DFT results

CuRbCsF4 in Cmcm / r2SCAN+U / electrons per atom (filled shells, F 2p): 5.8 / band centre from the valence band top (filled shells, F 2p): -2.86 eV
GeSe2 in I4/mcm, in the unit cell of PbSe2 / SevenNet-l3i5 (machine-learned potential) / lowest optical phonon at the zone centre (negative if imaginary): -130.9 cm⁻¹
AgKC2 in P4/mmm / PBEsol (remark: doubtful: it relaxed to a cell whose proportions differ from the given one's by over 8%) / mean electronic relative permittivity: 3.541 / long-wavelength refractive index (mean over directions): 1.882 / birefringence (extraordinary less ordinary index): 0.534
Au8Sc6SrKGe8 in P31m / r²SCAN / density: 8.64 g/cm³ / energy above competing phases: 17 meV/atom / cohesive energy: 4.26 eV/atom / states at Fermi level: 0.27 per eV per atom
NiAgCu3 in R3m / PBEsol / energy of formation: 0.1 eV/atom
FeCaSbO5 in C2/c / r2SCAN+U / mean electron mass: 2.70 m_e
GaBe2CuTe4 in I-42m / r2SCAN+SOC / valence split off energy: 0.63 eV / valence spin splitting: 0.00 meV / conduction spin splitting: 0.00 meV / conduction spin splitting coefficient α: 0.07 eV Å
PbZnF6 in R-3 / PET-MAD-S 1.6 (machine-learned potential) / energy of formation: -2.3 eV/atom
BiLaBa2O6 in C2/m, samarium on the lanthanum site (Sm(La)), defect formation energy minimized over growth conditions / r2SCAN with HSE06 band edges (remark: further charges may be stable) / formation energy with Fermi level in mid gap: 0.10 eV
amorphous Hf58Lu34Al8 oxide / r²SCAN (remark: a learned potential made the glass) / static dielectric constant: 16.943
AlFeY2O6 in P21/c, at T = 300 K / r2SCAN+U / lattice thermal conductivity (a): 7.6 W/(m K) / lattice thermal conductivity (b): 6.9 W/(m K) / lattice thermal conductivity (c): 7.9 W/(m K)
Hf5S6Se4 in C2/m, sheet, 2 layers / r2SCAN+D3(BJ) / surface ionization energy: 6.2 eV
InGa2AlP4 in I-42m / SevenNet-0 (machine-learned potential) / energy of formation: -0.4 eV/atom
Mn4TiTaB2 in Amm2, 1/1 superlattice / MACE-MPA-0 (machine-learned potential) / energy of formation: -0.5 eV/atom
β-Si3N4, diffusion of interstitial helium, neutral charge state / r²SCAN / migration barrier (along [0 0 1]): 0.00 eV
Sn2Mg6La in P4/mmm / r²SCAN / bulk modulus: 48 GPa